SrUO4 (space group R-3m), electrons
functional: HSE06 + spin-orbit coupling
remark: The electrons are so heavy that they may hop rather than move in bands, which the calculation assumes
thermopower S with 1e+18 carriers/cm³ at 900 K: -872 μV/K
thermopower S with 1e+19 carriers/cm³ at 900 K: -673 μV/K
thermopower S with 1e+20 carriers/cm³ at 900 K: -475 μV/K
thermopower S with 1e+21 carriers/cm³ at 900 K: -274 μV/K

Al2CuRe (space group No. 123)
functional: DFT (r2SCAN)
bulk elastic modulus: 186 GPa

SrCr2Se4O12 (space group No. 10)
functional: r²SCAN+U
theoretical smallest valence-to-conduction band separation at the same k-point: 3.31 eV

Y2MgCu2 (space group C2/c)
functional: DFT (r2SCAN)
product of resistivity and electron mean free path along the least favourable axis: 20.7 ×10⁻¹⁶ Ω m²

LiSr4Si4N8F (space group P4nc), (310) surface
functional: DFT (r2SCAN)
surface energy per unit area: 1.6 J/m²

ScSbCr2O6 (space group No. 146)
functional: DFT (r2SCAN)
remark: not the ground state
lowest optical phonon frequency at Γ (imaginary shown as negative): 106.4 cm^-1

cubic magnesium stannide
functional: DFT-PBEsol
Poisson's ratio from the Hill-averaged bulk and shear moduli: 0.231
polycrystalline P-wave velocity: 4.768 km/s
polycrystalline transverse sound velocity: 2.820 km/s
θ_D^el: 315.8 K
expt.: Debye temperature = 240 K (300 K)

Ba5Si3F (space group I4/mcm)
functional: DFT (r2SCAN)
principal component of the electric field gradient at the fluorine site: 0.26 ×10²¹ V/m²
fluorine electric field gradient (EFG) asymmetry parameter: 0.00

K8At5Br3 (space group R-3m), Br on At's site, site 3b at 0 0 0.5, in the growth that favours it most
functional: r²SCAN+rVV10 with HSE06 band edges
formation energy ΔE_f with the Fermi level at the center of the bandgap: -0.09 eV

Al2O3 (aluminum oxide), Ni interstitial migration, θ-phase, net charge 0
functional: RPA+ on r²SCAN's orbitals
remark: this method missed its lab check
migration barrier along [0 1 0]: 0.42 eV

FeCoPt5 (space group R3m), +1.5% uniaxial strain along [0001], other dimensions held
functional: optPBE-vdW
net spin moment: 0.9 μ_B/atom

CsSiP2O7F (space group No. 4), 300 K
functional: DFT (r2SCAN)
frequency at which the normalised accumulated lattice thermal conductivity for 100 nm crystallites reaches 50%: 121 cm^-1
frequency at which the normalised accumulated lattice thermal conductivity for 100 nm crystallites reaches 90%: 437 cm^-1

Rh4MgSr2P3 (space group No. 115)
functional: DFT (r2SCAN)
mean atoms-in-molecules (AIM) basin volume for Sr: 16.4 Å³
mean atoms-in-molecules (AIM) basin volume for Mg: 5.8 Å³
mean atoms-in-molecules (AIM) basin volume for Rh: 20.0 Å³
mean atoms-in-molecules (AIM) basin volume for P: 18.1 Å³

Al2InAs3 (space group No. 44), -1.2% equibiaxial strain in (001)
functional: PET-MAD-S 1.6 (machine-learned potential)
lowest optical phonon frequency at Γ (imaginary shown as negative): 69.17 cm^-1
Tr(κ_L)/3 at 300 K: 25.82 W/m·K
mean phonon thermal conductivity κ_ph at 300 K, excluding phonon-isotope scattering: 25.88 W/m·K

Ru2SrSi2 (space group No. 139)
functional: DFT (r2SCAN)
real part of the relative permittivity at 633 nm: 2.2
ε″(633 nm): 12

Ga5VTi6 (space group No. 10)
functional: DFT (r2SCAN)
orbital-resolved DOS at E_F for Ti 3d (eV⁻¹ per Ti atom): 0.75
orbital-resolved DOS at E_F for V 3d (eV⁻¹ per V atom): 0.62
orbital-resolved DOS at E_F for Ga 4s (eV⁻¹ per Ga atom): 0.012
orbital-resolved DOS at E_F for Ga 4p (eV⁻¹ per Ga atom): 0.15

bilayer with Cu2WS4 on top of MoSi2N4
functional: r²SCAN+rVV10 with HSE06 band edges
E_c(Cu2WS4) - E_c(MoSi2N4): -0.314 eV

Sn2BaO3 (space group No. 5)
functional: r²SCAN shifted to the HSE06 gap
theoretical absorption edge offset above E_g: 0.22 eV
direct-transition absorption onset at α = 10 × 10⁴ cm⁻¹: 2.85 eV
α at 589 nm (direct transitions only): 0.00 per μm
ideal PCE at 0.5 μm absorber thickness (direct transitions only): 8.5 %

Hg2SeS (space group P-4m2)
functional: r²SCAN+rVV10
avg. Bader charge (Hg): 0.51 e
avg. Bader charge (Se): -0.43 e
avg. Bader charge (S): -0.59 e

InYSi (space group No. 63)
functional: DFT (r2SCAN)
C44: 7.3 GPa
C55: 62.6 GPa
C66: 12.1 GPa

non-crystalline Se-Ge (24 at.% Ge, balance Se)
functional: r²SCAN+rVV10
remark: a learned potential made the glass; its conductivities tend to be high
300 K min. thermal conductivity (Cahill-Pohl): 0.24 W/m·K
κ_min (Cahill-Pohl, high-T limit): 0.24 W/m·K
v_L: 2.07 km/s
v_T: 1.14 km/s

AlNaSbH (space group No. 186)
functional: DFT-PBEsol
formation energy per atom: -0.3 eV per atom

GaMg3As3 (space group No. 62)
functional: DFT (r2SCAN)
atomic volume: 20 Å³/atom

Zr8La6F47 (space group No. 5)
functional: DFT (r2SCAN)
net spin moment: 0.0 μ_B/atom

In3PdRh2La3 (space group No. 189)
functional: DFT (r2SCAN)
shortest Pd–In bond length: 2.81 angstrom
shortest Rh–In bond length: 2.95 angstrom
shortest La–Rh bond length: 3.10 angstrom

Rh5TiCa2Si2 (space group No. 127)
functional: DFT (r2SCAN)
atomic volume: 16 Å³/atom

ScGe2NbO8 (space group I-4m2)
functional: DFT-PBEsol
bulk elastic modulus: 206 GPa

Pb3Pd5 (space group No. 15)
functional: DFT (r2SCAN)
avg. Bader charge (Pd): -0.30 e
avg. Bader charge (Pb): 0.50 e

AlPtBa (space group No. 129)
functional: r²SCAN+rVV10
shear elastic modulus: 12.9 GPa
Young's modulus: 32.4 GPa
ν: 0.26
mass density: 7.59 g/cm³
incompressibility K: 12.8 GPa
universal anisotropy index A^U: 4.6

Ca2Al2O5 (dicalcium aluminate) (space group No. 69), La-on-Ca substitution (La_Ca), under the most favorable growth conditions for the defect
functional: r²SCAN with HSE06 band edges
formation energy ΔE_f with the Fermi level at the center of the bandgap: -0.34 eV

In3S2 (space group R-3m)
functional: DFT (r2SCAN)
lowest optical phonon frequency at Γ (imaginary shown as negative): 36.45 cm^-1

BiAu4Y (space group No. 216)
functional: DFT (r2SCAN)
n(Bi 6p) per atom summed over filled states: 3.6
occupied Bi 6p band centre relative to E_F: -3.09 eV